Simulation summary

## rock-salt BeTe
r²SCAN results
unit cell volume: 154.8 Å³
number of formula units Z: 4

## CsClO4 (P21/m)
r²SCAN results
cell volume V: 232.7 Å³
number of atoms in the cell: 12

## In2WBr6 (Fm-3m)
LDA results
cell volume V: 967.7 Å³
number of formula units Z: 4
volume per atom: 26.88 Å³

## Heusler YPd2Sn
r2SCAN+rVV10 results
cell volume V (16 atoms): 303.7 Å³

## Al(SeO3)Br·6H2O (R3)
r2SCAN+rVV10 results
unit cell volume (hexagonal axes): 668.9 Å³
number of formula units Z: 3

## Ir6Cu3MgZn2 (Cmm2)
HSE results
cell volume: 332.1 Å³
number of formula units Z: 2
volume per atom: 13.84 Å³

## KNa5Ra3Ba6Hg3As6S6 (P31m)
r²SCAN results
volume of the unit cell (30 atoms): 978.3 Å³

## ScTaC2 (Fd-3m)
r²SCAN results
conventional cell volume (Z = 16): 748.2 Å³

## U2As3 (Pnma)
GGA-PBE results
volume of the unit cell (20 atoms): 456.6 Å³
volume per atom: 22.83 Å³

## TiMo5 (Cmmm)
HSE results
unit cell volume: 184.5 Å³
number of formula units Z: 2

## TlCu2Te2 (I4/mmm)
r2SCAN+rVV10 results
unit-cell volume (10 atoms): 243.7 Å³

## Cd2TeSe (R3m)
Stillinger-Weber (force field) results
volume of the conventional unit cell (hexagonal axes): 368.7 Å³
number of formula units Z: 3

## ScInAl2S6 (R3)
MACE-MPA-0 (machine-learned potential) results
unit cell volume (hexagonal axes, Z = 3): 589.2 Å³

## Ta2V3CN4 (P3m1)
r²SCAN results
cell volume: 96.55 Å³
number of atoms in the cell: 10

## BaHf3O6 (R32)
GGA-PBEsol results
unit-cell volume (hexagonal axes): 399.2 Å³
number of formula units Z: 3

## Cs2Sn(NH2)6 (P-3)
r2SCAN+rVV10 results
unit-cell volume: 227.0 Å³
number of atoms in the cell: 21
volume per atom: 10.81 Å³

## Sc3Al2B2 (Cmmm)
r²SCAN results
unit cell volume (Z = 2): 211.4 Å³

## AgLa2O3H (Immm)
WC results
volume of the unit cell (14 atoms): 199.3 Å³

## ZrTa2C (Cmmm)
GGA-PBEsol results
cell volume V (Z = 2): 127.2 Å³

## NaCuSb2 (Pna21)
HSE results
volume of the unit cell (16 atoms): 402.2 Å³

## GeO2 (I4_1/amd)
MACE-MPA-0 (machine-learned potential) results
unit cell volume: 130.1 Å³
number of atoms in the cell: 12
volume per atom: 10.84 Å³

## rock-salt LaS (Fm-3m)
r²SCAN results
unit cell volume (Z = 4): 204.2 Å³

## Au
GGA-PBE results
cell volume V: 72.85 Å³
number of atoms in the cell: 4

## TiNiZn3 (P4/nmm)
r²SCAN results
volume of the conventional unit cell (Z = 4): 270.2 Å³

## PbHfO3 (R3m)
LDA results
unit cell volume (hexagonal axes): 204.4 Å³
number of atoms in the cell: 15

## CaTa2O6 (Imm2)
r²SCAN results
unit-cell volume (Z = 2): 234.6 Å³

## GeC (P42/mnm)
r²SCAN results
unit cell volume: 100.0 Å³
number of formula units Z: 4

## Hg4SSeTe2 (I-42m)
AM05 results
volume of the conventional unit cell (16 atoms): 498.5 Å³
volume per atom: 31.16 Å³

## K3TaNb2O9 (Cm)
MACE-MPA-0 (machine-learned potential) results
cell volume: 405.3 Å³
number of atoms in the cell: 30

## Cr3SnAs7 (P-1)
GGA-PBE results
unit cell volume (22 atoms): 480.7 Å³

## Ta3Ge (I-4)
r²SCAN results
unit cell volume: 553.9 Å³
number of formula units Z: 8

## SnS2 (I-42d)
LDA results
cell volume: 299.5 Å³
number of atoms in the cell: 12